{"compound": "SnGeTe2", "space_group": "R3m, rhombohedral", "method": "rev-vdW-DF2", "unit cell volume (hexagonal axes) [Å³]": 373.1, "number of formula units Z": 3, "volume per atom [Å³]": 31.09}
{"compound": "gold(I) iodide", "space_group": "P4_2/ncm, tetragonal", "method": "r²SCANh", "unit-cell volume (Z = 4) [Å³]": 281.9}
{"compound": "TaTiMo10", "space_group": "I4/mmm, tetragonal", "method": "EAM (force field)", "unit cell volume (24 atoms) [Å³]": 381.2}
{"compound": "HgCr2F6", "space_group": "Fd-3m", "method": "r²SCAN+U", "volume of the conventional unit cell (72 atoms) [Å³]": 1077}
{"compound": "AgYZn4", "space_group": "P6/mmm, hexagonal", "method": "MS2", "cell volume V (6 atoms) [Å³]": 103.1}
{"compound": "PtSi64", "space_group": "P-43m", "method": "DFT-r2SCAN", "cell volume (65 atoms) [Å³]": 1299}
{"compound": "BaAuGe2", "space_group": "R-3m, rhombohedral", "method": "DFT-r2SCAN", "unit cell volume (hexagonal axes, Z = 3) [Å³]": 297.4}
{"compound": "Sc4AsSeS2", "space_group": "Cmmm, orthorhombic", "method": "PET-OMAD-S (machine-learned potential)", "unit-cell volume [Å³]": 295.1, "number of formula units Z": 2, "volume per atom [Å³]": 18.45}